{"formula": "SrCaZn4Bi4", "sg": "C2/m", "xc": "hybrid DFT (HSE06)", "conventional cell volume [Å³]": 572.5, "number of atoms in the cell": 20, "volume per atom [Å³]": 28.62}